Compound; Symmetry; Functional; Hull distance [meV/atom]; Mass per unit volume [g/cc]
RbMn(CO3)2; No. 2; r2SCAN+U; 0.0; 3.29